r2SCAN+rVV10 with HSE06 band edges run on orthorhombic SiSe2 (space group Ibam), N on Se's site (remark: further charges may be stable) finished: zero-phonon line for electron capture in charge state 0 = 1.58 eV, relaxation energy E_rel (electron capture, initial charge 0) = 0.76 eV, average phonon energy for electron capture in charge state 0 = 48 meV, classical electron capture barrier for charge state 0 = 0.22 eV, PL band maximum ħω_max for radiative capture of a CBM electron in charge state 0 = 0.82 eV, spectral width of the emission at T = 300 K (e⁻ capture, initial q = 0) = 0.53 eV